GeSSe [#14], isolated sheet, 1 layer / r²SCAN+D3(BJ) / cleavage energy Ecl 0.25 J/m^2
YGaI4 [#12], isolated sheet, 1 layer / DFT-LDA / cleavage energy Ecl 0.18 J/m^2
CdSbO2F [#11], isolated sheet, 1 layer / r²SCAN+D4 / cleavage energy Ecl 1.07 J/m^2
CoO2 [R-3m], sheet, 4 layers / rVV10 / cleavage energy Ecl 0.48 J/m^2
AA-stacked graphite (C), isolated sheet, 4 layers / r²SCAN+rVV10 / cleavage energy Ecl 0.33 J/m^2
Pt2S3Se [#12], isolated sheet, 1 layer / r²SCAN+D3(BJ) / cleavage energy Ecl 0.36 J/m^2
CaMgP2Se6 [#146], isolated sheet, 1 layer / MACE-MPA-0+D3(BJ) (machine-learned potential) / cleavage energy Ecl 0.30 J/m^2
TlHCl2 [#11], isolated sheet, 3 layers / SCAN+rVV10 / cleavage energy Ecl 0.13 J/m^2
InGaSe2 [C2/m], sheet, 2 layers / MACE-MPA-0+D3(BJ) (machine-learned potential) / cleavage energy Ecl 0.28 J/m^2
MgSnAt4 [#12], isolated sheet, 1 layer / HSE06+D3 / cleavage energy Ecl 0.14 J/m^2
α-ZrNCl [Pmmn], sheet, 2 layers / CHGNet 0.3.0+D3(BJ) (machine-learned potential) / cleavage energy Ecl 0.17 J/m^2
GaAlSeS [#156], isolated sheet, 1 layer / r²SCAN+D3(BJ) / cleavage energy Ecl 0.26 J/m^2
InGeTe3 [#162], isolated sheet, 2 layers / r²SCAN+D3(BJ) / cleavage energy Ecl 0.31 J/m^2
Ge2O3 [R-3], sheet, 2 layers / r²SCAN+rVV10 / cleavage energy Ecl 0.28 J/m^2
CrSb3S8 [R-3m], sheet, 1 layer / vdW-DF-C09 / cleavage energy Ecl 0.39 J/m^2
GeP [R3m], sheet, 1 layer / r²SCAN+D3(BJ) / cleavage energy Ecl 0.31 J/m^2